Calculated properties

Compound  Space group  System  Theory  Remark  Result  measured
Ag<sub>2</sub>FeSiS<sub>4</sub>  No. 7  -  r2SCAN  -  shear modulus 18.2 GPa; Young's modulus 50.1 GPa; Poisson's ratio ν 0.37; density 4.26 g cm⁻³; incompressibility K 65.5 GPa; universal anisotropic index 0.26  Ag2FeSiS4 (monoclinic): density = 4.242 g/cm³ (single crystal, calculated from X-ray cell)
KTcCl<sub>3</sub>  No. 15  -  r2SCAN+rVV10  -  energy above the ground-state hull 57 meV atom⁻¹; cohesive energy per atom 3.79 eV atom⁻¹; density 3.29 g cm⁻³  -
SrBi2B4O10  P-1  -  r2SCAN  -  n(Bi 6s) per atom summed over filled states 1.8; centroid of the occupied Bi 6s PDOS (E<sub>VBM</sub> = 0) -7.87 eV; n(Bi 6p) per atom summed over filled states 1.3; centroid of the occupied Bi 6p PDOS (E<sub>VBM</sub> = 0) -3.39 eV; n(B 2p) per atom summed over filled states 1.1; centroid of the occupied B 2p PDOS (E<sub>VBM</sub> = 0) -5.20 eV  -
Zn<sub>2</sub>FeAl<sub>3</sub>O<sub>8</sub>  No. 166  -  r2SCAN+U  -  elongation of the equilibrium crystal shape 1.01; flatness of the Wulff construction 1; area-averaged γ of the equilibrium crystal shape (ECS) 1.50 J/m^2; formation energy of a 5 nm nanoparticle -2.522 eV atom⁻¹  -
RbHgBiF<sub>6</sub>  No. 149  -  r2SCAN  doubtful  CBM effective mass 5.77 m0  -
MgCoSiO<sub>4</sub> olivine  -  -  r2SCAN+U  -  rms displacement of Si along the a axis at 298 K 0.063 Å; root mean square displacement (RMSD) of Si along the crystallographic b axis at 298 K 0.063 Å; 298 K rms displacement ⟨u_c²⟩^(1/2) of silicon atoms 0.054 Å; rms displacement of O along the a axis at 298 K 0.077 Å; root mean square displacement (RMSD) of O along the crystallographic b axis at 298 K 0.075 Å; 298 K rms displacement ⟨u_c²⟩^(1/2) of oxygen atoms 0.068 Å  -
HfRhGe2  Pbam  -  r2SCAN  -  average QTAIM atomic volume of Hf 14.1 Å^3; average QTAIM atomic volume of Rh 17.0 Å^3; average QTAIM atomic volume of Ge 16.8 Å^3  -
Zn2GeSiP4  I-4  Cr on Si's site  r2SCAN, against HSE06's band edges  -  acceptor level above the VBM 1.23 eV; deepest defect level measured from the nearest band edge 0.65 eV  -